Simulation summary

- orthorhombic barium thulium indium selenide Ba2TmInSe5 [Cmc2_1]: r2SCAN+rVV10 vibrational entropy (50 K) 60.3 J/(mol K), vibrational entropy (100 K) 159.3 J/(mol K), vibrational entropy (200 K) 294.3 J/(mol K), vibrational entropy (298 K) 379.8 J/(mol K), vibrational entropy (600 K) 533.7 J/(mol K), vibrational entropy (1000 K) 648.0 J/(mol K)